Calculated properties

DFT-r2SCAN predicts that LiNi8 (I4/mmm) has a bulk modulus of 174 GPa.

r2SCAN+rVV10 gives C6H8Li2O4 (P-1) a bulk modulus of 16 GPa.

DFT-r2SCAN gives Pb3Sb4O9 (R3) a bulk modulus of 16 GPa.

DFT-r2SCAN predicts that SnPt2Sb (Pmma) has a bulk modulus of 141 GPa.